First-principles data

MgCd2HgTe4 (Pm)
functional: r2SCAN meta-GGA
volume of the conventional unit cell (8 atoms): 279.5 Å³